Computed values

Compound & Symmetry & Functional & Result \\
\hline
trigonal Ti2N (dititanium nitride) & P-31m & rMS-RPBEl & unit cell volume (Z = 3) 111.2 Å³ \\
orthorhombic CsVS3 & Immm & r2SCAN+rVV10 & unit cell volume (20 atoms) 599.0 Å³; volume per atom 29.95 Å³ \\
TiVP2 & Imm2 & SevenNet-0 (machine-learned potential) & volume of the conventional unit cell 115.4 Å³; number of formula units Z 2 \\
orthorhombic Mg5Ge2Te2 & Cmce & r2SCAN meta-GGA & cell volume (Z = 4) 799.2 Å³; volume per atom 22.20 Å³ \\
rhombohedral Sc2Au4ZnGa & R-3m & r2SCAN meta-GGA & cell volume V (hexagonal axes) 421.4 Å³; number of formula units Z 3 \\
monoclinic ZnO (zinc monoxide) & Cm & rigid-ion Morse (force field) & cell volume V (16 atoms) 186.4 Å³ \\
tetragonal ordered ZnS0.8Se0.2 & I-4m2 & optB88-vdW & cell volume V 421.9 Å³; number of atoms in the cell 20 \\
rhombohedral AlB4N4P & R3m & MACE-MPA-0 (machine-learned potential) & unit cell volume (hexagonal axes) 238.3 Å³; number of atoms in the cell 30 \\
BiBO3 & Cc & r2SCAN+rVV10 & unit-cell volume (Z = 4) 252.8 Å³; volume per atom 12.64 Å³ \\
NaNbF6 & P42nm & DFT (PBE) & volume of the unit cell 289.0 Å³; number of formula units Z 2 \\
Ruddlesden–Popper Sr3Ti2O7 & - & r2SCAN meta-GGA & cell volume 309.8 Å³; number of formula units Z 2; volume per atom 12.91 Å³ \\
tetragonal Hf3ZrN4 & P4/mmm & DFT-LDA & unit cell volume 89.82 Å³; number of formula units Z 1 \\
tetragonal CaBi2O6 & P42/mnm & MACE-MPA-0 (machine-learned potential) & volume of the conventional unit cell (18 atoms) 267.8 Å³; volume per atom 14.88 Å³ \\
monoclinic Au6CuAl2 & C2/m & DFT (PBEsol) & volume of the unit cell 286.9 Å³; number of atoms in the cell 18 \\
NiCr3C4 & Pmmm & PET-OMat-S (machine-learned potential) & unit cell volume (8 atoms) 67.50 Å³; volume per atom 8.438 Å³ \\
AlGa2N3 & Imm2 & PET-OMAD-S (machine-learned potential) & volume of the unit cell (12 atoms) 133.0 Å³ \\
RbCuZrSe3 & Cmcm & r2SCAN meta-GGA & unit-cell volume 613.4 Å³; number of atoms in the cell 24; volume per atom 25.56 Å³ \\
trigonal W2Re2SeTe7 & P3m1 & r2SCAN+rVV10 & volume of the unit cell 303.0 Å³; number of formula units Z 1 \\
triclinic Na2B2O4(OH)4·6H2O & P-1 & r2SCAN+rVV10 & cell volume 277.8 Å³; number of atoms in the cell 34 \\
cubic NiO2 (nickel(IV) oxide) & Fd-3m & MACE-MPA-0 (machine-learned potential) & volume of the unit cell 501.2 Å³; number of atoms in the cell 48 \\
orthorhombic InI (indium monoiodide) & Cmcm & DFT (PBEsol) & conventional cell volume (8 atoms) 276.6 Å³ \\
hexagonal TiPtGe & P-6m2 & DFT (PBEsol) & volume of the conventional unit cell 45.20 Å³; number of atoms in the cell 3; volume per atom 15.07 Å³ \\
orthorhombic Ta3NbNi4Pt4 & Pmm2 & DFT (PBEsol) & unit cell volume 170.8 Å³; number of formula units Z 1 \\
MnAs & Fm-3m & r2SCAN meta-GGA & conventional cell volume (8 atoms) 142.8 Å³ \\
orthorhombic Pt3Fe3Cu2 & Cmmm & HSE06 hybrid DFT & volume of the unit cell 219.1 Å³; number of atoms in the cell 16; volume per atom 13.69 Å³ \\
trigonal Ba3Fe2PbSe9 & P-3m1 & HSE06 hybrid DFT & unit cell volume 439.8 Å³; number of atoms in the cell 15 \\
monoclinic Ca5Zn4 & C2/m & r2SCAN meta-GGA & unit cell volume 499.0 Å³; number of atoms in the cell 18 \\
orthorhombic WSi2 (tungsten silicide) & Cccm & r2SCAN meta-GGA & conventional cell volume (48 atoms) 643.2 Å³; volume per atom 13.40 Å³ \\
tetragonal Pb4SnTe5 & I4/mmm & r2SCAN+rVV10 & conventional cell volume 675.2 Å³; number of atoms in the cell 20 \\
hexagonal Lu5Fe19C6 & P6/mmm & DFT (PBE) & unit-cell volume 355.2 Å³; number of atoms in the cell 30 \\
Cu3TaTeS3 & R3m & r2SCAN meta-GGA & volume of the conventional unit cell (hexagonal axes, Z = 3) 529.0 Å³ \\
CsSn2GeSb3 & Pnma & HSE06 hybrid DFT & unit-cell volume 1028 Å³; number of atoms in the cell 28; volume per atom 36.71 Å³ \\